Computed values

Sc2MgZr (P4mm, no. 99); r2SCAN meta-GGA; magnon bandwidth 579 meV